| crystal | space group | case | functional | remark | result |
|---|---|---|---|---|---|
| BaB<sub>2</sub>S<sub>3</sub>O<sub>13</sub> | Pnma | - | r2SCAN | - | bulk modulus 36 GPa |
| C13H12N2O2 | P-1 | +0.8% biaxial strain in the (001) plane | HSE06+D3 | - | perpendicular strain ε<sub>⊥</sub> along the (001) normal -1.230 % |
| CuCo<sub>2</sub>Hf<sub>3</sub> | Cmmm | - | r2SCAN | - | density of states at the Fermi level 0.48 per eV per atom |
| Ir<sub>3</sub>Ca<sub>2</sub>As | R-3m | - | SevenNet-l3i5 (machine-learned potential) | - | Voigt–Reuss–Hill shear modulus 42.12 GPa; Young's modulus (Voigt–Reuss–Hill average) 112.3 GPa; c<sub>11</sub> 213.1 GPa; c<sub>12</sub> 106.7 GPa; c<sub>13</sub> 55.58 GPa; c<sub>33</sub> 171.3 GPa |
| Cr2Ir | Fd-3m | - | BEEF-vdW | - | enthalpy of formation -0.09 eV atom⁻¹ |
| h-boron nitride | - | vacancy–Mg defect pair (V<sub>B</sub>–Mg<sub>B</sub>) | r2SCAN | Mg_B–v_B(0) can rearrange into a lower defect; Mg_B–v_B(0) has rearranged away from the named sites; Mg_B–v_B(-1) has rearranged away from the named sites; Mg_B–v_B can rearrange into a lower defect | trap level E<sub>t</sub> − E<sub>v</sub> (0/-1) 2.60 eV |
| PtLu<sub>2</sub>Si | Amm2 | - | r2SCAN | - | density of states at the Fermi level 0.57 per eV per atom |
| HgP<sub>2</sub> | Pna2<sub>1</sub> | S dopant on a P site, 4a position (0.01, 0.73, 0.15), optimal growth conditions for forming this defect | r²SCAN with HSE06 band edges | - | energy of defect formation with the Fermi level at the gap centre 0.71 eV |